Calculated properties

| crystal | space group | case | theory | remark | result |
|---|---|---|---|---|---|
| HgCd3S4 | P-43m | Li on Hg's site | r2SCAN+rVV10 with HSE06 band edges | - | (+1/0) CTL above the VBM 0.07 eV; (+1/0) CTL below the CBM 1.59 eV; (0/-1) CTL above the VBM 0.08 eV; (0/-1) CTL below the CBM 1.58 eV |
| 4H-SnS2 | P63mc | Nb on Sn's site | r2SCAN+rVV10 with HSE06 band edges | - | (+1/0) CTL above the VBM 1.22 eV; (+1/0) CTL below the CBM 0.93 eV; (0/-1) CTL above the VBM 2.06 eV; (0/-1) CTL below the CBM 0.09 eV |
| B<sub>4</sub>C | Cm, No. 8 | Si replacing C, site 2a at 0.2 0 0.99 | DD-RSH-CAM | further charges may be stable | (0/-2) CTL above the VBM 4.01 eV; (0/-2) CTL below the CBM 0.02 eV |
| C<sub>2</sub>H<sub>10</sub>N<sub>2</sub>O<sub>6</sub>P<sub>2</sub>Zn<sub>2</sub> | P2<sub>1</sub>/c, No. 14 | P-site vacancy | r2SCAN+rVV10 with HSE06 band edges | - | (-1/-2) CTL above the VBM 3.79 eV; (-1/-2) CTL below the CBM 3.31 eV; (-2/-3) CTL above the VBM 4.90 eV; (-2/-3) CTL below the CBM 2.19 eV |
| Na<sub>2</sub>LiN<sub>3</sub>H<sub>6</sub> | P4<sub>2</sub>/m, No. 84 | N-site vacancy, site 8k at 0.2 0.72 0.34 | DD-RSH-CAM | further charges may be stable | (+1/0) CTL above the VBM 6.17 eV; (+1/0) CTL below the CBM 0.03 eV |
| P<sub>4</sub>ON<sub>6</sub> | Pnnm, No. 58 | H interstitial | r2SCAN with HSE06 band edges | - | (+1/-1) CTL above the VBM 3.17 eV; (+1/-1) CTL below the CBM 2.85 eV |
| K3NbSe4 | Pnma | Tm on K's site, site 8d at 0.06 0.55 0.29 | DFT-HSE06 | further charges may be stable; 4f levels left out | (+2/+1) CTL above the VBM 1.20 eV; (+2/+1) CTL below the CBM 1.46 eV |
| Li<sub>2</sub>KAsSe<sub>4</sub> | I-42m, No. 121 | Mo replacing As | r2SCAN+rVV10 with HSE06 band edges | further charges may be stable | (+1/0) CTL above the VBM 1.03 eV; (+1/0) CTL below the CBM 0.76 eV |
| ferroelectric LiNbO3 | R3c | Co on Li's site | DD-RSH-CAM | further charges may be stable | (+1/0) CTL above the VBM 5.16 eV; (+1/0) CTL below the CBM 1.04 eV |
| monoclinic Ga<sub>2</sub>O<sub>3</sub> | - | Sn–Ca defect pair (Sn<sub>Ga</sub>–Ca<sub>Ga</sub>) | PBE0 | - | (+1/0) CTL above the VBM 0.85 eV |
| WBi<sub>6</sub>O<sub>12</sub> | R-3, No. 148 | Sn replacing Bi | DFT-HSE06 | - | (+1/-1) CTL above the VBM 2.17 eV; (+1/-1) CTL below the CBM 1.16 eV |
| Mg<sub>2</sub>SiSe<sub>4</sub> | Pnma, No. 62 | Si-site vacancy | r2SCAN with HSE06 band edges | - | (-3/-4) CTL above the VBM 2.56 eV; (-3/-4) CTL below the CBM 0.51 eV |
| VAlO<sub>4</sub> | C2/m, No. 12 | vanadium self-interstitial | r2SCAN with HSE06 band edges | further charges may be stable | (+2/+1) CTL above the VBM 2.56 eV; (+2/+1) CTL below the CBM 1.32 eV; (+1/0) CTL above the VBM 3.06 eV; (+1/0) CTL below the CBM 0.81 eV |
| Ga7AlP8 | F-43m | P vacancy, site 16e at 0.88 0.88 0.88 | r2SCAN with HSE06 band edges | further charges may be stable | (-1/-3) CTL above the VBM 1.72 eV; (-1/-3) CTL below the CBM 0.55 eV |
| SrCaSe2 | P4/nmm | Mn on Ca's site | r2SCAN+rVV10 with HSE06 band edges | - | (+1/0) CTL above the VBM 0.31 eV; (+1/0) CTL below the CBM 2.69 eV |
| C | Fd-3m | B on C's site next to Ge on C's site | DFT-r2SCAN | - | (+1/0) CTL above the VBM 0.07 eV; (0/-1) CTL above the VBM 1.15 eV |
| Ba3Te2O9 | P63/mmc | Sb on Te's site | DD-RSH-CAM | further charges may be stable | (0/-1) CTL above the VBM 2.42 eV; (0/-1) CTL below the CBM 3.89 eV |
| GaVO4 | Cmcm | Si on Ga's site | r2SCAN with HSE06 band edges | further charges may be stable | (+1/0) CTL above the VBM 3.84 eV; (+1/0) CTL below the CBM 0.92 eV |
| 2H-InAs | - | Sn replacing In | DFT-HSE06 | - | (+1/0) CTL above the VBM 0.47 eV; (+1/0) CTL below the CBM 0.00 eV |
| Cu<sub>3</sub>AgO<sub>2</sub> | R-3m, No. 166 | H interstitial | r2SCAN with HSE06 band edges | - | (+1/0) CTL above the VBM 1.39 eV; (+1/0) CTL below the CBM 0.56 eV; (0/-1) CTL above the VBM 1.61 eV; (0/-1) CTL below the CBM 0.34 eV |
| Si<sub>2</sub>N<sub>2</sub>O | Cmc2<sub>1</sub>, No. 36 | O–O defect pair (O<sub>N</sub>–O<sub>N</sub>) | DFT-HSE06 | the host may rearrange around O_N–O_N(0) | (+2/0) CTL above the VBM 3.14 eV; (+2/0) CTL below the CBM 3.47 eV |
| GaSr<sub>2</sub>SbO<sub>6</sub> | I4/m, No. 87 | Sb-site vacancy | DD-RSH-CAM | - | (-4/-5) CTL above the VBM 3.36 eV; (-4/-5) CTL below the CBM 1.26 eV |
| α-quartz SiO<sub>2</sub> | - | Mg–Al defect pair (Mg<sub>Si</sub>–Al<sub>Si</sub>) | PBE0 | the host may rearrange around Al_Si–Mg_Si(+1); the host may rearrange around Al_Si–Mg_Si(0) | (+1/0) CTL above the VBM 1.54 eV |
| monoclinic AgSbS<sub>2</sub> | C2/c, No. 15 | S-site vacancy, site 8f at 0.14 0.15 0.7 | DFT-HSE06 | further charges may be stable | (+2/0) CTL above the VBM 0.72 eV; (+2/0) CTL below the CBM 1.40 eV |
| BaP<sub>3</sub> | C2/m, No. 12 | H interstitial | r2SCAN+rVV10 with HSE06 band edges | - | (+1/0) CTL above the VBM 1.14 eV; (+1/0) CTL below the CBM 0.03 eV |
| θ-Al2O3 | C2/m | Be on Al's site, site 4i at 0.09 0 0.3 | r2SCAN with HSE06 band edges | further charges may be stable | (0/-1) CTL above the VBM 1.95 eV; (0/-1) CTL below the CBM 4.61 eV |
| zeta-Nb<sub>2</sub>O<sub>5</sub> | - | Sn replacing Nb | DD-RSH-CAM | further charges may be stable | (0/-1) CTL above the VBM 1.96 eV; (0/-1) CTL below the CBM 2.94 eV |
| monoclinic HfO2 | P21/c | Sc on Hf's site next to a vacancy of O | DFT-r2SCAN | - | (+1/0) CTL above the VBM 3.23 eV; (0/-1) CTL above the VBM 3.79 eV; (-1/-2) CTL above the VBM 4.70 eV |
| a-O<sub>0.6</sub>Sr<sub>0.2</sub>Ti<sub>0.2</sub> | - | H replacing O, mean over sites | DFT-HSE06 | this method failed its lab check; a learned potential made the glass | (+1/0) CTL above the VBM 3.92 eV; (+1/0) CTL below the CBM 0.89 eV |
| t-ZrO<sub>2</sub> | - | Ir replacing Zr | DD-RSH-CAM | - | (0/-1) CTL above the VBM 3.63 eV; (0/-1) CTL below the CBM 3.03 eV; (-1/-3) CTL above the VBM 4.24 eV; (-1/-3) CTL below the CBM 2.42 eV |
| spinel Sn3N4 | Fd-3m | Al on Sn's site, site 16d at 0.5 0.5 0.5 | DFT-HSE06 | further charges may be stable | (0/-1) CTL above the VBM 0.25 eV; (0/-1) CTL below the CBM 1.38 eV |
| ZnSr<sub>2</sub>N<sub>2</sub> | I4/mmm, No. 139 | H interstitial | r2SCAN with HSE06 band edges | further charges may be stable | (+1/-1) CTL above the VBM 1.40 eV; (+1/-1) CTL below the CBM 0.27 eV |